- Li<sub>3</sub>Nd<sub>2</sub>YSe<sub>6</sub> (space group C2/m): r2SCAN energy offset between the first and second valence bands 0.12 eV
- C<sub>3</sub>H<sub>9</sub>NOSi (space group P2<sub>1</sub>/c): r²SCAN+rVV10 energy offset between the first and second valence bands 0.00 eV
- MgScAlO4 (space group R3m): r2SCAN energy offset between the first and second valence bands 0.19 eV
- lanthanum tantalum oxynitride (space group Fmmm): r2SCAN energy offset between the first and second valence bands 0.17 eV
- La<sub>2</sub>AtBr<sub>5</sub> (space group Pm): r²SCAN+rVV10 energy offset between the first and second valence bands 0.06 eV
- BaAs2S4 (space group P21/c): r²SCAN+rVV10 energy offset between the first and second valence bands 0.00 eV
- Co(NH<sub>3</sub>)<sub>6</sub>(SeCN)Cl<sub>2</sub> (space group C2/m): r²SCAN+rVV10 energy offset between the first and second valence bands 0.01 eV
- C<sub>24</sub>H<sub>40</sub>N<sub>2</sub>O<sub>4</sub> (space group P-1): r²SCAN+rVV10 energy offset between the first and second valence bands 0.01 eV
- potassium chloropalladite (space group P4/mmm): r²SCAN+rVV10 energy offset between the first and second valence bands 0.02 eV
- K<sub>3</sub>Na<sub>3</sub>CdBr<sub>8</sub> (space group R-3m): r²SCAN+rVV10 energy offset between the first and second valence bands 0.00 eV
- Ca<sub>2</sub>HgF<sub>6</sub> (space group Immm): r2SCAN energy offset between the first and second valence bands 0.08 eV
- C7H6N4S3 (space group P21): r²SCAN+rVV10 energy offset between the first and second valence bands 0.00 eV